Calculated properties

CaMgAl (space group P-62m) by LDA -> unit cell volume (9 atoms) 217.5 Å³
triclinic Lu2Nb2S3O5 (space group P1) by r²SCAN -> unit cell volume 187.8 Å³, number of formula units Z 1
tetragonal HfTiMoPt (space group P4mm) by optB88-vdW -> unit cell volume 68.18 Å³, number of atoms in the cell 4
tetragonal Pb3CdS4 (space group I4/mmm) by MACE-MPA-0 (machine-learned potential) -> unit cell volume 823.4 Å³, number of atoms in the cell 32